r2SCAN meta-GGA gives Nb2VW3 intermetallic (P4/mmm) a volume of the conventional unit cell (Z = 1) of 96.18 Å³ and a volume per atom of 16.03 Å³. DFT-LDA predicts that the strontium lanthanum copper oxide SrLaCuO4 (I4mm) has a unit cell volume of 174.3 Å³, a number of formula units Z of 2 and a volume per atom of 12.45 Å³. PET-OMat-S (machine-learned potential) gives YHf4Mn5 (P4/mmm) a unit-cell volume (Z = 1) of 166.5 Å³ and a volume per atom of 16.65 Å³. r2SCAN meta-GGA predicts that Na3NbSe2Te2 (Fmm2) has a volume of the unit cell of 944.8 Å³ and a number of atoms in the cell of 32.